We ran WC on tetragonal silver bismuth tungstate (I-4) and found that its unit cell volume is 321.9 Å³ and its number of formula units Z is 2.

When trigonal potassium fluorotitanate (P-3m1) is calculated with PET-OMat-S (machine-learned potential), the unit cell volume is 140.1 Å³, the number of atoms in the cell is 9 and the volume per atom is 15.56 Å³.

We ran r²SCAN on tetragonal Ti2Pt2SnSi (P-4m2) and found that its unit cell volume is 109.8 Å³ and its number of formula units Z is 1.

We ran r2SCAN+rVV10 on PrGaTe2 (P21/m) and found that its unit cell volume is 229.3 Å³ and its number of atoms in the cell is 8.